DFT results

At the r²SCAN level, the Mg-Pd-Au compound MgPdAu$_4$ [#12] shows a unit-cell volume (Z = 2) of 202.6 Å³.

According to SevenNet-l3i5 (machine-learned potential), zirconia [#62] has a unit-cell volume of 263.2 Å³, a number of atoms in the cell of 12 and a volume per atom of 21.93 Å³.

At the r²SCAN level, CsTi$_2$SbO$_6$ [#2] shows a unit-cell volume (20 atoms) of 353.6 Å³.

At the r²SCAN level, the Ca-Lu compound CaLu$_2$ [#227] shows a unit-cell volume (Z = 8) of 831.8 Å³.

At the r2SCAN+rVV10 level, samarium yttrium bromide (SmYBr$_3$) [#12] shows a unit-cell volume (20 atoms) of 604.8 Å³.

At the r²SCAN level, Ca$_{11}$Si$_4$O$_{18}$S [#139] shows a unit-cell volume of 959.5 Å³ and a number of formula units Z of 2.

At the LDA level, Ga$_2$PN [#123] shows a unit-cell volume of 52.34 Å³ and a number of formula units Z of 1.

At the GGA-PBEsol level, strontium rhodium chloride (SrRhCl$_6$) [#166] shows a unit-cell volume (hexagonal axes, Z = 3) of 636.8 Å³.

At the r2SCAN+rVV10 level, C24H34N2O2Si2 [P-1] shows a unit-cell volume (Z = 1) of 571.5 Å³ and a volume per atom of 8.930 Å³.

At the LDA level, the Ca-In-Al compound CaInAl [#189] shows a unit-cell volume of 209.7 Å³, a number of atoms in the cell of 9 and a volume per atom of 23.30 Å³.

At the GGA-PBE level, SnSi$_3$C$_4$ [#160] shows a unit-cell volume (hexagonal axes, 24 atoms) of 286.4 Å³.

According to r²SCAN, copper thallium selenide (CuTlSe$_2$) [#122] has a unit-cell volume of 411.2 Å³, a number of atoms in the cell of 16 and a volume per atom of 25.70 Å³.

According to GGA-PBE, Ge$_4$Sn [#44] has a unit-cell volume of 529.4 Å³ and a number of formula units Z of 4.

According to r²SCAN, Hf5MnSb2 [I4/mcm] has a unit-cell volume of 661.8 Å³ and a number of atoms in the cell of 32.

At the CHGNet 0.3.0 (machine-learned potential) level, BiMnO3 [Pnma] (remark: doubtful: it relaxed to a cell whose proportions differ from the given one's by over 8%) shows a unit-cell volume (Z = 4) of 254.7 Å³.

According to HSE, thulium hafnate [#1] has a unit-cell volume (Z = 2) of 272.8 Å³ and a volume per atom of 12.40 Å³.

At the WC level, CaF2-type nickel disilicide shows a unit-cell volume of 158.9 Å³ and a number of formula units Z of 4.

At the GGA-PBEsol level, magnesium mercury oxide (Mg$_5$HgO$_6$) [#187] shows a unit-cell volume of 148.6 Å³ and a number of formula units Z of 1.

At the MACE-MPA-0 (machine-learned potential) level, defect chalcopyrite cadmium indium selenide [#82] shows a unit-cell volume (14 atoms) of 428.5 Å³ and a volume per atom of 30.61 Å³.

According to r2SCAN+rVV10, BSeF [Pm] has a unit-cell volume of 91.50 Å³ and a number of formula units Z of 2.

At the PET-OMat-S (machine-learned potential) level, CoNiAl2 [Pmc21] shows a unit-cell volume of 97.36 Å³ and a number of formula units Z of 2.

At the optB88-vdW level, ZrPtSSe$_3$ [#156] shows a unit-cell volume of 141.7 Å³ and a number of atoms in the cell of 6.

At the r2SCAN+D3(BJ) level, InGa$_5$TeSe$_2$S$_3$ [#8] shows a unit-cell volume (Z = 2) of 599.1 Å³.

According to r2SCAN+rVV10, zirconium niobium selenide (ZrNbSe$_4$) [#12] has a unit-cell volume of 283.9 Å³, a number of formula units Z of 2 and a volume per atom of 23.66 Å³.